Simulation summary

With HSE06+SOC, we obtain for AuN2Te (P-1) an intrinsic conductivity per unit relaxation time (σ/τ) along the best-conducting principal axis at T = 600 K of 0.00063 ×10¹⁸ per Ω m s, an intrinsic conductivity per unit relaxation time (σ/τ) along the best-conducting principal axis at T = 900 K of 0.037 ×10¹⁸ per Ω m s, an electrical conductivity divided by relaxation time (undoped, second-best conducting axis, 600 K) of 0.00021 ×10¹⁸ per Ω m s and an electrical conductivity divided by relaxation time (undoped, second-best conducting axis, 900 K) of 0.012 ×10¹⁸ per Ω m s. With r2SCAN+SOC, we obtain for LiMg₂Tl (Fm-3m, no. 225) (remark: The undoped crystal's own electrons and holes change the coefficient by 10 μV/K or more up to 10²¹ per cm³ at 300 K, up to 10²¹ at 600 K and up to 10²¹ at 900 K, and the second set's often at heavier doping and lower temperature too. Those values, of which some even have their sign reversed, hang on the overlap, and on giving electrons and holes the same relaxation time. r2SCAN can close a real gap. HSE06 gives these bands no gap) an intrinsic conductivity per unit relaxation time (σ/τ) at T = 300 K of 290 ×10¹⁸ per Ω m s, an intrinsic conductivity per unit relaxation time (σ/τ) at T = 600 K of 290 ×10¹⁸ per Ω m s and an intrinsic conductivity per unit relaxation time (σ/τ) at T = 900 K of 300 ×10¹⁸ per Ω m s. Calculations on SrSnS₃ (Pnma, no. 62) with HSE06+SOC yield an intrinsic σ/τ along the a axis at 900 K of 0.00053 ×10¹⁸ per Ω m s, a σ_bb/τ at zero doping and T = 900 K of 0.0013 ×10¹⁸ per Ω m s and a ratio of c-axis electrical conductivity to relaxation time at 900 K without doping of 0.00017 ×10¹⁸ per Ω m s. Calculations on CaBiCuS₃ (P2₁/m, no. 11) with r2SCAN+SOC (remark: The undoped crystal's own electrons and holes change the coefficient by 10 μV/K or more up to 10¹⁹ per cm³ at 600 K and up to 10²⁰ at 900 K, and the second set's often at heavier doping and lower temperature too. Those values, of which some even have their sign reversed, hang on the gap, and on giving electrons and holes the same relaxation time. r2SCAN usually makes a gap too narrow. HSE06 gives these bands a gap of 1.22 eV) yield an intrinsic conductivity per unit relaxation time (σ/τ) along the best-conducting principal axis at T = 300 K of 0.00019 ×10¹⁸ per Ω m s, an intrinsic conductivity per unit relaxation time (σ/τ) along the best-conducting principal axis at T = 600 K of 0.10 ×10¹⁸ per Ω m s, an intrinsic conductivity per unit relaxation time (σ/τ) along the best-conducting principal axis at T = 900 K of 0.89 ×10¹⁸ per Ω m s, an electrical conductivity divided by relaxation time (undoped, second-best conducting axis, 300 K) of 4.3e-05 ×10¹⁸ per Ω m s, an electrical conductivity divided by relaxation time (undoped, second-best conducting axis, 600 K) of 0.021 ×10¹⁸ per Ω m s and an electrical conductivity divided by relaxation time (undoped, second-best conducting axis, 900 K) of 0.17 ×10¹⁸ per Ω m s. Calculations on IrAsS4 (C2/m) with HSE06+SOC yield an intrinsic conductivity per unit relaxation time (σ/τ) at T = 600 K of 0.0011 ×10¹⁸ per Ω m s and an intrinsic conductivity per unit relaxation time (σ/τ) at T = 900 K of 0.043 ×10¹⁸ per Ω m s. With HSE06+SOC, we obtain for CaB₂C₂ (I4/mcm, no. 140) an intrinsic conductivity per unit relaxation time (σ/τ) at T = 600 K of 0.00085 ×10¹⁸ per Ω m s and an intrinsic conductivity per unit relaxation time (σ/τ) at T = 900 K of 0.039 ×10¹⁸ per Ω m s. With r2SCAN+SOC, we obtain for PtSe (P4₂/mmc, no. 131) (remark: The undoped crystal's own electrons and holes change the coefficient by 10 μV/K or more up to 10¹⁸ per cm³ at 300 K, up to 10¹⁹ at 600 K and up to 10²⁰ at 900 K, and the second set's often at heavier doping and lower temperature too. Those values hang on the gap, and on giving electrons and holes the same relaxation time. r2SCAN usually makes a gap too narrow. HSE06 gives these bands a gap of 1.07 eV) an intrinsic σ/τ along the a axis at 300 K of 0.011 ×10¹⁸ per Ω m s, an intrinsic σ/τ along the a axis at 600 K of 0.51 ×10¹⁸ per Ω m s, an intrinsic σ/τ along the a axis at 900 K of 2.3 ×10¹⁸ per Ω m s, a ratio of c-axis electrical conductivity to relaxation time at 300 K without doping of 0.022 ×10¹⁸ per Ω m s, a ratio of c-axis electrical conductivity to relaxation time at 600 K without doping of 0.88 ×10¹⁸ per Ω m s and a ratio of c-axis electrical conductivity to relaxation time at 900 K without doping of 3.6 ×10¹⁸ per Ω m s. Calculations on HfZr₃S₈ (R-3m, no. 166) with r2SCAN+SOC (remark: The undoped crystal's own electrons and holes change the coefficient by 10 μV/K or more up to 10¹⁸ per cm³ at 900 K, and the second set's often at heavier doping and lower temperature too. Those values hang on the gap, and on giving electrons and holes the same relaxation time. r2SCAN usually makes a gap too narrow. HSE06 gives these bands a gap of 1.60 eV) yield an intrinsic σ/τ along the a axis at 600 K of 0.00024 ×10¹⁸ per Ω m s, an intrinsic σ/τ along the a axis at 900 K of 0.017 ×10¹⁸ per Ω m s, a ratio of c-axis electrical conductivity to relaxation time at 600 K without doping of 0.00029 ×10¹⁸ per Ω m s and a ratio of c-axis electrical conductivity to relaxation time at 900 K without doping of 0.018 ×10¹⁸ per Ω m s. With r2SCAN+SOC, we obtain for RbY₂CuS₄ (Cmcm, no. 63) (remark: The undoped crystal's own electrons and holes change the coefficient by 10 μV/K or more up to 10¹⁸ per cm³ at 900 K, and the second set's often at heavier doping and lower temperature too. Those values hang on the gap, and on giving electrons and holes the same relaxation time. r2SCAN usually makes a gap too narrow) an intrinsic σ/τ along the a axis at 600 K of 0.00011 ×10¹⁸ per Ω m s, an intrinsic σ/τ along the a axis at 900 K of 0.012 ×10¹⁸ per Ω m s, a σ_bb/τ at zero doping and T = 600 K of 2.7e-05 ×10¹⁸ per Ω m s, a σ_bb/τ at zero doping and T = 900 K of 0.0026 ×10¹⁸ per Ω m s, a ratio of c-axis electrical conductivity to relaxation time at 600 K without doping of 1.6e-05 ×10¹⁸ per Ω m s and a ratio of c-axis electrical conductivity to relaxation time at 900 K without doping of 0.0012 ×10¹⁸ per Ω m s. Calculations on TeSe2 (C2) with r2SCAN+SOC (remark: The undoped crystal's own electrons and holes change the coefficient by 10 μV/K or more up to 10¹⁹ per cm³ at 900 K, and the second set's often at heavier doping and lower temperature too. Those values hang on the gap, and on giving electrons and holes the same relaxation time. r2SCAN usually makes a gap too narrow. HSE06 gives these bands a gap of 1.05 eV) yield an intrinsic conductivity per unit relaxation time (σ/τ) along the best-conducting principal axis at T = 600 K of 0.016 ×10¹⁸ per Ω m s, an intrinsic conductivity per unit relaxation time (σ/τ) along the best-conducting principal axis at T = 900 K of 0.30 ×10¹⁸ per Ω m s, an electrical conductivity divided by relaxation time (undoped, second-best conducting axis, 600 K) of 0.0075 ×10¹⁸ per Ω m s, an electrical conductivity divided by relaxation time (undoped, second-best conducting axis, 900 K) of 0.14 ×10¹⁸ per Ω m s, an undoped electrical conductivity over relaxation time along the third principal axis at 600 K of 0.0064 ×10¹⁸ per Ω m s and an undoped electrical conductivity over relaxation time along the third principal axis at 900 K of 0.12 ×10¹⁸ per Ω m s. Calculations on HfTi₂Ni₂Pd₂As₄ (Pm, no. 6) with HSE06+SOC yield an intrinsic conductivity per unit relaxation time (σ/τ) at T = 300 K of 14 ×10¹⁸ per Ω m s, an intrinsic conductivity per unit relaxation time (σ/τ) at T = 600 K of 17 ×10¹⁸ per Ω m s and an intrinsic conductivity per unit relaxation time (σ/τ) at T = 900 K of 21 ×10¹⁸ per Ω m s. Calculations on SmAlGe (I4₁md, no. 109) with r2SCAN+SOC (remark: The undoped crystal's own electrons and holes change the coefficient by 10 μV/K or more up to 10²⁰ per cm³ at 300 K, up to 10²⁰ at 600 K and up to 10²¹ at 900 K, and the second set's often at heavier doping and lower temperature too. Those values, of which some even have their sign reversed, hang on the overlap, and on giving electrons and holes the same relaxation time. r2SCAN can close a real gap. In the DFT code and without spin-orbit coupling, HSE06 gives these bands no gap) yield an intrinsic conductivity per unit relaxation time (σ/τ) at T = 300 K of 25 ×10¹⁸ per Ω m s, an intrinsic conductivity per unit relaxation time (σ/τ) at T = 600 K of 37 ×10¹⁸ per Ω m s and an intrinsic conductivity per unit relaxation time (σ/τ) at T = 900 K of 55 ×10¹⁸ per Ω m s. With HSE06+SOC, we obtain for CdAs₂ (I4₁22, no. 98) an intrinsic σ/τ along the a axis at 600 K of 0.00035 ×10¹⁸ per Ω m s, an intrinsic σ/τ along the a axis at 900 K of 0.016 ×10¹⁸ per Ω m s, a ratio of c-axis electrical conductivity to relaxation time at 600 K without doping of 0.0011 ×10¹⁸ per Ω m s and a ratio of c-axis electrical conductivity to relaxation time at 900 K without doping of 0.046 ×10¹⁸ per Ω m s. With r2SCAN+SOC, we obtain for SmCuSn (P6₃mc, no. 186) (remark: The undoped crystal's own electrons and holes change the coefficient by 10 μV/K or more up to 10²⁰ per cm³ at 300 K, up to 10²⁰ at 600 K and up to 10²¹ at 900 K, and the second set's often at heavier doping and lower temperature too. Those values, of which some even have their sign reversed, hang on the overlap, and on giving electrons and holes the same relaxation time. r2SCAN can close a real gap. In the DFT code and without spin-orbit coupling, HSE06 gives these bands no gap) an intrinsic conductivity per unit relaxation time (σ/τ) at T = 300 K of 66 ×10¹⁸ per Ω m s, an intrinsic conductivity per unit relaxation time (σ/τ) at T = 600 K of 66 ×10¹⁸ per Ω m s and an intrinsic conductivity per unit relaxation time (σ/τ) at T = 900 K of 67 ×10¹⁸ per Ω m s. With r2SCAN+SOC, we obtain for orthorhombic PdS₂ (remark: The undoped crystal's own electrons and holes change the coefficient by 10 μV/K or more up to 10¹⁹ per cm³ at 300 K, up to 10²⁰ at 600 K and up to 10²⁰ at 900 K, and the second set's often at heavier doping and lower temperature too. Those values, of which some even have their sign reversed, hang on the gap, and on giving electrons and holes the same relaxation time. r2SCAN usually makes a gap too narrow. HSE06 gives these bands a gap of 0.86 eV) an intrinsic σ/τ along the a axis at 300 K of 0.49 ×10¹⁸ per Ω m s, an intrinsic σ/τ along the a axis at 600 K of 2.5 ×10¹⁸ per Ω m s, an intrinsic σ/τ along the a axis at 900 K of 5.6 ×10¹⁸ per Ω m s, a σ_bb/τ at zero doping and T = 300 K of 0.78 ×10¹⁸ per Ω m s, a σ_bb/τ at zero doping and T = 600 K of 4.1 ×10¹⁸ per Ω m s and a σ_bb/τ at zero doping and T = 900 K of 8.8 ×10¹⁸ per Ω m s. Calculations on SrV₂O₆ (P-31m, no. 162) with r2SCAN+SOC yield an intrinsic conductivity per unit relaxation time (σ/τ) at T = 900 K of 0.00013 ×10¹⁸ per Ω m s.